{"formula": "Pu2AgTl3O9", "sg": "#164", "xc": "r2SCAN+U", "E_above_hull [meV per atom]": 286, "mass density [g/cm^3]": 9.44}
{"formula": "VTl2NaBr6", "sg": "#148", "xc": "r2SCAN+U+rVV10", "n(Tl 6s) per atom summed over filled states": 2.0, "VBM-referenced center of mass of the occupied Tl 6s partial DOS [eV]": -3.50, "n(Tl 6p) per atom summed over filled states": 0.8, "n(V 3d) per atom summed over filled states": 3.4, "VBM-referenced center of mass of the occupied V 3d partial DOS [eV]": -1.78, "n(Br 4p) per atom summed over filled states": 5.5}
{"formula": "In2ZnTeSe3", "sg": "#1", "case": "N(Te) center, in the growth that favours it most", "xc": "r2SCAN+rVV10 with HSE06 band edges", "remark": "further charges may be stable", "defect formation energy at the valence band maximum (q = 0) [eV]": 3.16, "defect formation energy at the valence band maximum (q = -1) [eV]": 3.70}
{"formula": "Cu2ScKP2", "sg": "#164", "xc": "r2SCAN", "average volume per atom [Å^3/atom]": 18.8}
{"formula": "GaAlB2Sb4", "sg": "Pmm2", "xc": "SevenNet-l3i5 (machine-learned potential)", "average volume per atom [Å^3/atom]": 23.7}
{"formula": "Sc2TeS2", "sg": "Immm", "case": "Mg on Sc's site", "xc": "HSE06", "remark": "further charges may be stable", "ε(0/-) − Ev [eV]": 0.01, "Ec − ε(0/-) [eV]": 1.52}
{"formula": "C10H10N2S6Zn", "sg": "#15", "case": "V(C) center, site 8f at 0.05 0.26 0.06, in equilibrium with the phases into which the crystal would decompose", "xc": "r2SCAN+rVV10 with HSE06 band edges", "remark": "further charges may be stable", "formation energy (EF = Eg/2) [eV]": 0.46}
{"formula": "GaCoTeO6", "sg": "#15", "xc": "r2SCAN+U", "Néel transition temperature [K]": 83, "mean-field transition temperature TMF [K]": 108, "Curie–Weiss temperature [K]": -80, "width of the magnon spectrum [meV]": 15, "maximum spin-wave velocity [km/s]": 10, "min. magnon speed [km/s]": 2.8}